Computed values

| Formula | Space group | System | Method | Remark | Result |
|---|---|---|---|---|---|
| diamond (C) | - | silicon-sulfur pair (SiC–SC) | HSE06 | - | association energy (energy released on pairing) for (S_C–Si_C)^+2 formed from S_C^+2 + Si_C^0 -0.53 eV; association energy (energy released on pairing) for (S_C–Si_C)^+1 formed from S_C^+1 + Si_C^0 -0.59 eV; association energy (energy released on pairing) for (S_C–Si_C)^0 formed from S_C^0 + Si_C^0 -0.20 eV; association energy (energy released on pairing) for (S_C–Si_C)^-1 formed from S_C^-1 + Si_C^0 -0.01 eV |
| Fm-3m Xe(100) on Fm-3m ScN(100) | - | - | r2SCAN+rVV10 | - | work of separation W_sep 0.202 J/m2; minimum distance across the interface d_min 3.43 Å; interface dipole potential step ΔV -0.512 eV |
| tetragonal V2MnCoIr2Ga2 | No. 115 | - | r2SCAN | - | V 3d projected DOS at the Fermi level (states/eV per V atom) 0.85; Mn 3d projected DOS at the Fermi level (states/eV per Mn atom) 0.82; Co 3d projected DOS at the Fermi level (states/eV per Co atom) 0.17; Ir 5d projected DOS at the Fermi level (states/eV per Ir atom) 0.38; Ga 4s projected DOS at the Fermi level (states/eV per Ga atom) 0.021; Ga 4p projected DOS at the Fermi level (states/eV per Ga atom) 0.13 |
| rhombohedral intermetallic Nb7Ni6 | No. 166 | (Nb_Ni + Ni_Nb) defect complex, charge: 0 | r2SCAN | - | defect formation energy E_form of a closely spaced antisite pair 0.46 eV |
| trippkeite CuAs2O4 | - | - | RPBE | it relaxed far from the starting structure; the highest polar mode's | long-wavelength transverse optical (TO) phonon frequency 709 cm-1 |
| triclinic C20H22N2NiO10S2 | No. 2 | - | HSE06 | - | calculated band gap 3.5 eV |
| orthorhombic Na2BeSe2 (sodium beryllium selenide) | No. 72 | - | r2SCAN shifted to the HSE06 gap | - | refractive index for 589 nm light polarised parallel to the a-axis 2.18; refractive index along the b axis at 589 nm 2.17; n (E ∥ c, λ = 589 nm) 2.25 |
| trigonal intermetallic LaYZn2In2 | No. 164 | - | r2SCAN | - | imaginary dielectric function ε2 (interband only) at 0.5 eV 44; imaginary dielectric function ε2 (interband only) at 0.75 eV 20; imaginary dielectric function ε2 (interband only) at 1 eV 26; imaginary dielectric function ε2 (interband only) at 1.25 eV 29; imaginary dielectric function ε2 (interband only) at 1.5 eV 21; imaginary dielectric function ε2 (interband only) at 2 eV 17 |